Computed values

NbBiO4 [I4_1/a, no. 88] by r2SCAN meta-GGA => conventional cell volume 321.3 Å³, number of formula units Z 4, volume per atom 13.39 Å³
Rb2Co3S4 [Fmmm] by DFT (PBEsol) => conventional cell volume (Z = 4) 763.5 Å³
TlCsF3 [Pm-3m, no. 221] by PBE+D3(BJ) => conventional cell volume 107.6 Å³, number of formula units Z 1, volume per atom 21.53 Å³
Th2CuCH2 [Immm, no. 71] by r2SCAN meta-GGA => conventional cell volume 188.6 Å³, number of atoms in the cell 12